* spinel V2MgO4 [Fd-3m], double counting: following, kelvin: 600: PBEsol+DMFT at 600 K, paramagnetic paramagnetic bandgap E_g calculated with DMFT 0.4 eV, maximum single-axis long-lived local moment of the paramagnetic phase from DMFT 1.9 μ_B, largest instantaneous local magnetic moment along one axis from DMFT 2.14 μ_B
* FeYO2 [R-3m], double counting: following, kelvin: 600: PBEsol+DMFT at 600 K, paramagnetic paramagnetic bandgap E_g calculated with DMFT 1.4 eV, maximum single-axis long-lived local moment of the paramagnetic phase from DMFT 3.1 μ_B, largest instantaneous local magnetic moment along one axis from DMFT 3.14 μ_B
* Fe3Ca2O7 [P-1], double counting: following, kelvin: 600: PBEsol+DMFT at 600 K, paramagnetic paramagnetic bandgap E_g calculated with DMFT 0.9 eV, maximum single-axis long-lived local moment of the paramagnetic phase from DMFT 4.7 μ_B, largest instantaneous local magnetic moment along one axis from DMFT 4.72 μ_B
* nickel oxide hydroxide [P21], double counting: following, kelvin: 600: PBEsol+DMFT at 600 K, paramagnetic paramagnetic bandgap E_g calculated with DMFT 0.0 eV, maximum single-axis long-lived local moment of the paramagnetic phase from DMFT 1.0 μ_B, largest instantaneous local magnetic moment along one axis from DMFT 1.38 μ_B; vs experimental value: NiO(OH) (phase not stated): optical gap = 1.75 eV (approximate, n-type, charged electrode material, optical absorption)
* VTi3O8 [Cmmm], double counting: following, kelvin: 600: PBEsol+DMFT at 600 K, paramagnetic paramagnetic bandgap E_g calculated with DMFT 0.3 eV, maximum single-axis long-lived local moment of the paramagnetic phase from DMFT 1.0 μ_B, largest instantaneous local magnetic moment along one axis from DMFT 1.54 μ_B
* clinopyroxene CoCaSi2O6, double counting: following, kelvin: 600: PBEsol+DMFT at 600 K, paramagnetic paramagnetic bandgap E_g calculated with DMFT 4.1 eV, maximum single-axis long-lived local moment of the paramagnetic phase from DMFT 2.9 μ_B, largest instantaneous local magnetic moment along one axis from DMFT 2.90 μ_B
* manganese orthogermanate [Cmcm], double counting: following, kelvin: 600: PBEsol+DMFT at 600 K, paramagnetic paramagnetic bandgap E_g calculated with DMFT 3.1 eV, maximum single-axis long-lived local moment of the paramagnetic phase from DMFT 4.9 μ_B, largest instantaneous local magnetic moment along one axis from DMFT 4.87 μ_B
* CoSbOF3 [C2/m], double counting: following, kelvin: 600: PBEsol+DMFT at 600 K, paramagnetic paramagnetic bandgap E_g calculated with DMFT 4.5 eV, maximum single-axis long-lived local moment of the paramagnetic phase from DMFT 2.9 μ_B, largest instantaneous local magnetic moment along one axis from DMFT 2.95 μ_B
* LiFeAs [P4/nmm], kelvin: 600: PBEsol+DMFT at 600 K, paramagnetic paramagnetic bandgap E_g calculated with DMFT 0.0 eV, maximum single-axis long-lived local moment of the paramagnetic phase from DMFT 2.2 μ_B, largest instantaneous local magnetic moment along one axis from DMFT 2.66 μ_B
* MnTcO3 [R-3], double counting: following, kelvin: 600: PBEsol+DMFT at 600 K, paramagnetic paramagnetic bandgap E_g calculated with DMFT 1.8 eV, maximum single-axis long-lived local moment of the paramagnetic phase from DMFT 4.8 μ_B, largest instantaneous local magnetic moment along one axis from DMFT 4.82 μ_B
* CrSbO3 [R-3], double counting: following, kelvin: 600: PBEsol+DMFT at 600 K, paramagnetic paramagnetic bandgap E_g calculated with DMFT 2.5 eV, maximum single-axis long-lived local moment of the paramagnetic phase from DMFT 2.9 μ_B, largest instantaneous local magnetic moment along one axis from DMFT 3.06 μ_B
* CoTe2O5 [P-421m], double counting: following, kelvin: 600: PBEsol+DMFT at 600 K, paramagnetic paramagnetic bandgap E_g calculated with DMFT 2.8 eV, maximum single-axis long-lived local moment of the paramagnetic phase from DMFT 2.9 μ_B, largest instantaneous local magnetic moment along one axis from DMFT 2.89 μ_B